First-principles data

At the r2SCAN with HSE06 band edges level, the K self-interstitial in AgKO (I4/mmm) shows a number of singly occupied orbitals in the +1 charge state of 0.00 and a number of singly occupied orbitals in the 0 charge state of 1.
At the r2SCAN with HSE06 band edges level, substitutional Nb on the Si site in O7P2Si (P63/m) (remark: further charges may be stable) shows a number of singly occupied orbitals in the +1 charge state of 0.00, a number of singly occupied orbitals in the 0 charge state of 1 and a number of singly occupied orbitals in the -1 charge state of 2.
At the r2SCAN with HSE06 band edges level, substitutional Fe on the Mg site in clinopyroxene GeMgO3 (C2/c) (site 4e at 0 0.09 0.25) shows a number of singly occupied orbitals in the +1 charge state of 5 and a number of singly occupied orbitals in the 0 charge state of 4.
At the r2SCAN with HSE06 band edges level, the S self-interstitial in Cd2MgS3 (Imm2) shows a number of singly occupied orbitals in the +1 charge state of 1 and a number of singly occupied orbitals in the 0 charge state of 0.00.
At the r2SCAN with HSE06 band edges level, substitutional C on the O site in BaO6Sb2 (P-31m) (remark: further charges may be stable) shows a number of singly occupied orbitals in the +4 charge state of 0.00, a number of singly occupied orbitals in the +2 charge state of 0.00, a number of singly occupied orbitals in the 0 charge state of 0.00, a number of singly occupied orbitals in the -1 charge state of 1 and a number of singly occupied orbitals in the -2 charge state of 0.00.
According to r2SCAN with HSE06 band edges, the O self-interstitial in Mo2O9Zn3 (P21/m) has a number of singly occupied orbitals in the 0 charge state of 0.00, a number of singly occupied orbitals in the -1 charge state of 1 and a number of singly occupied orbitals in the -2 charge state of 0.00.
According to r2SCAN with HSE06 band edges, the O self-interstitial in tetragonal O3SnSr (remark: further charges may be stable) has a number of singly occupied orbitals in the +1 charge state of 1, a number of singly occupied orbitals in the 0 charge state of 0.00 and a number of singly occupied orbitals in the -2 charge state of 0.00.
At the r2SCAN+rVV10 with HSE06 band edges level, Li on Mg's site in Mg2CdZnSe4 (I-42m) (remark: further charges may be stable) shows a number of singly occupied orbitals in the 0 charge state of 1 and a number of singly occupied orbitals in the -1 charge state of 0.00.
At the r2SCAN with HSE06 band edges level, substitutional Mg on the Ga site in GaIn3O6 (R-3) (site 3a at 0 0 0) shows a number of singly occupied orbitals in the +1 charge state of 0.00, a number of singly occupied orbitals in the 0 charge state of 1 and a number of singly occupied orbitals in the -1 charge state of 0.00.
According to r2SCAN+rVV10 with HSE06 band edges, La on Ba's site in BaThBr6 (Pmma) (remark: further charges may be stable; Its formation energy is below zero at every Fermi level, so either the crystal takes up this defect in bulk, or a competing phase that would limit it isn't listed) has a number of singly occupied orbitals in the +1 charge state of 0.00 and a number of singly occupied orbitals in the 0 charge state of 1.
At the r2SCAN with HSE06 band edges level, a F vacancy in AsF6In (R-3) (remark: further charges may be stable) shows a number of singly occupied orbitals in the +1 charge state of 0.00, a number of singly occupied orbitals in the 0 charge state of 1 and a number of singly occupied orbitals in the -1 charge state of 0.00.
At the r2SCAN with HSE06 band edges level, a Be vacancy in As3Be2PSi2 (C2) (remark: further charges may be stable) shows a number of singly occupied orbitals in the +2 charge state of 0.00, a number of singly occupied orbitals in the 0 charge state of 0.00, a number of singly occupied orbitals in the -1 charge state of 1 and a number of singly occupied orbitals in the -2 charge state of 0.00.